Simulation summary

## Pb2ZrTiO6 (P4mm)
GGA-PBEsol results
unit cell volume (10 atoms): 133.7 Å³

## cubic ScAuPd$_{4}$ (F-43m)
HSE results
unit cell volume (Z = 4): 398.7 Å³

## rhombohedral ZrHfSiN (R3m)
PET-MAD-S 1.6 (machine-learned potential) results
unit cell volume (hexagonal axes): 183.5 Å³
number of formula units Z: 3

## TiHfZr2 (P4/mmm)
PET-OMat-S (machine-learned potential) results
unit cell volume: 86.00 Å³
number of formula units Z: 1

## rhombohedral UB$_{2}$C (R-3m)
LDA results
unit cell volume (hexagonal axes): 377.2 Å³
number of atoms in the cell: 36

## tetragonal Ge$_{5}$Si (I-4m2)
GGA-PBE results
unit cell volume (12 atoms): 279.7 Å³

## rhombohedral Sn$_{5}$Te$_{4}$Se (R-3m)
vdW-DF-cx results
unit cell volume (hexagonal axes): 913.8 Å³
number of formula units Z: 3

## B2 AuZn (Pm-3m)
OFR2 results
unit cell volume (Z = 1): 30.74 Å³
volume per atom: 15.37 Å³

## cubic Ba$_{4}$Al$_{6}$O$_{12}$S (I-43m)
GGA-PBEsol results
unit cell volume (Z = 2): 853.2 Å³
volume per atom: 18.55 Å³

## orthorhombic VRuRhIr (Pmmm)
r²SCAN results
unit cell volume: 54.20 Å³
number of formula units Z: 1

## monoclinic Ba$_{2}$CPNBr$_{2}$ (Cm)
LDA results
unit cell volume (Z = 2): 396.6 Å³
volume per atom: 28.33 Å³

## orthorhombic Ba$_{3}$SrO$_{4}$ (Cmmm)
GGA-PBEsol results
unit cell volume (16 atoms): 315.4 Å³

## tetragonal Ti$_{3}$PdO (I4/mcm)
r²SCAN results
unit cell volume (20 atoms): 273.2 Å³

## cubic Sc$_{6}$Ru$_{7}$Ga$_{16}$ (Fm-3m)
r²SCAN results
unit cell volume (Z = 4): 1875 Å³

## cubic palladium(II) selenide (PdSe) (F-43m)
GGA-PBE results
unit cell volume: 185.4 Å³
number of formula units Z: 4

## MnCo3Al2 (P4/mmm)
r²SCAN results
unit cell volume (Z = 1): 68.82 Å³

## orthorhombic SeOCl$_{2}$ (Pca2$_{1}$)
r²SCAN+D3(BJ) results
unit cell volume: 368.4 Å³
number of formula units Z: 4
volume per atom: 23.02 Å³

## trigonal In$_{5}$BiSe (P-3m1)
r²SCAN+rVV10 results
unit cell volume (Z = 2): 416.9 Å³

## Ba2I3Br (C2/m)
HSE results
unit cell volume: 1328 Å³
number of formula units Z: 4

## Co2GaGe (Fm-3m)
r²SCAN results
unit cell volume (16 atoms): 189.3 Å³

## triclinic Mg$_{2}$AsP$_{7}$ (P1)
BEEF-vdW results
unit cell volume: 205.2 Å³
number of formula units Z: 1
volume per atom: 20.52 Å³

## cubic K$_{6}$ZnGa$_{4}$Ge$_{17}$Si$_{12}$ (F-43m)
r²SCAN results
unit cell volume (Z = 4): 3547 Å³

## triclinic Ca$_{5}$V$_{3}$O$_{12}$ (P-1)
PBE+U results
unit cell volume: 237.6 Å³
number of formula units Z: 1

## trigonal Pt$_{2}$Cu$_{3}$Sn$_{4}$Sb$_{2}$ (P-3m1)
r²SCAN results
unit cell volume: 223.4 Å³
number of atoms in the cell: 11
volume per atom: 20.31 Å³

## orthorhombic dicalcium silicate (Ca$_{2}$SiO$_{4}$) (Fddd)
r²SCAN results
unit cell volume (56 atoms): 733.6 Å³

## trigonal TiW$_{2}$CrCo$_{8}$ (P3m1)
MACE-MPA-0 (machine-learned potential) results
unit cell volume (12 atoms): 144.5 Å³

## orthorhombic GaAlAs$_{2}$ (Pmm2)
r²SCAN results
unit cell volume: 273.7 Å³
number of formula units Z: 3

## SrRh2As2 (P21/c)
r²SCAN results
unit cell volume: 404.2 Å³
number of atoms in the cell: 20

## rhombohedral barium cyanamide (BaCN$_{2}$) (R-3m)
r²SCAN results
unit cell volume (hexagonal axes): 245.6 Å³
number of atoms in the cell: 12

## tetragonal Ba$_{3}$SiTeSe$_{4}$ (P4/ncc)
r²SCAN results
unit cell volume: 1181 Å³
number of formula units Z: 4
volume per atom: 32.81 Å³

## LiScCo2Ga2 (Cmc21)
GGA-PBEsol results
unit cell volume (24 atoms): 334.1 Å³
volume per atom: 13.92 Å³

## Ba2CdB2O6 (C2/m)
MACE-MPA-0 (machine-learned potential) results
unit cell volume: 316.0 Å³
number of formula units Z: 2